Computed values

1. PdSnTe (space group P2_13): r2SCAN, intrinsic part, bands filled at 300 K spin Hall conductivity in r2SCAN 60 ħ/e S/cm, spin Hall conductivity in r2SCAN with the spin along its own flow 15 ħ/e S/cm